Computed values

formula & space group & case & functional & result \\
\hline
tetragonal VNiGa & I4mm & - & PBEsol+DMFT & electronic heat capacity coefficient γ 6.444 mJ/(mol K²) \\
rhombohedral Ba$_2$CuAl & R3m & - & r²SCAN+rVV10 & energy above hull 77 meV/atom; cohesive energy 3.18 eV/atom; states at Fermi level 0.66 per eV per atom; unenhanced Sommerfeld coefficient 6.24 mJ/(mol K²); density 3.95 g/cm³ \\
hexagonal LaZnIn & P6$_3$/mmc & - & DFT-r2SCAN & energy above hull 39 meV/atom; cohesive energy 3.16 eV/atom; states at Fermi level 0.36 per eV per atom; unenhanced Sommerfeld coefficient 2.55 mJ/(mol K²); density 6.78 g/cm³ \\
cubic PtAu$_7$ & Fm-3m & - & a learned potential, quasi-harmonic to first order, at constant pressure, without any electrons' part, on a structure that the potential relaxed and DFT didn't & heat capacity at constant pressure at 300 K by a learned potential 200.8 J/(mol K) \\
ZrRu3B & Pm-3m & - & a learned potential, harmonic, at constant volume, without any electrons' part, on a structure that the potential relaxed and DFT didn't & harmonic heat capacity at 298 K by a learned potential 104.5 J/(mol K) \\
monoclinic Ba$_2$Ho(BO$_3$)$_2$Cl & P2$_1$/m & - & DFT-r2SCAN & isochoric heat capacity (50 K) 60 J/(mol K); isochoric heat capacity (100 K) 122 J/(mol K); isochoric heat capacity (200 K) 182 J/(mol K); isochoric heat capacity (298 K) 215 J/(mol K); isochoric heat capacity (600 K) 264 J/(mol K); isochoric heat capacity (1000 K) 284 J/(mol K) \\
Ta2Mn3Al & Cmmm & +2.4% biaxial strain in the (001) plane, other dimensions held & PBEsol+DMFT & electronic heat capacity coefficient γ 37.284 mJ/(mol K²) \\
rhombohedral SrPt$_4$ZnSb & R-3 & - & DFT-r2SCAN & energy above hull 19 meV/atom; cohesive energy 4.78 eV/atom; states at Fermi level 0.21 per eV per atom; unenhanced Sommerfeld coefficient 3.50 mJ/(mol K²); density 13.47 g/cm³; formation energy with spin-orbit coupling -0.669 eV/atom \\
triclinic Pd$_{13}$Se$_2$ & P-1 & - & DFT-r2SCAN & energy above hull 39 meV/atom; cohesive energy 3.97 eV/atom; states at Fermi level 0.81 per eV per atom; unenhanced Sommerfeld coefficient 28.8 mJ/(mol K²); density 11.04 g/cm³ \\
tetragonal CaMg$_2$Rh$_2$ & P4/mbm & - & DFT-r2SCAN & energy above hull 41 meV/atom; cohesive energy 3.67 eV/atom; states at Fermi level 0.27 per eV per atom; unenhanced Sommerfeld coefficient 3.25 mJ/(mol K²); density 5.47 g/cm³ \\
rhombohedral LiSr$_3$TaO$_6$ & R-3c & - & DFT-r2SCAN & isochoric heat capacity (50 K) 52 J/(mol K); isochoric heat capacity (100 K) 120 J/(mol K); isochoric heat capacity (200 K) 195 J/(mol K); isochoric heat capacity (298 K) 229 J/(mol K); isochoric heat capacity (600 K) 261 J/(mol K); isochoric heat capacity (1000 K) 270 J/(mol K) \\
ZrTaFe2 & Fm-3m & - & DFT-r2SCAN & energy above hull 137 meV/atom; cohesive energy 5.76 eV/atom; states at Fermi level 0.64 per eV per atom; unenhanced Sommerfeld coefficient 6.04 mJ/(mol K²); density 10.5 g/cm³; formation energy with spin-orbit coupling -0.021 eV/atom \\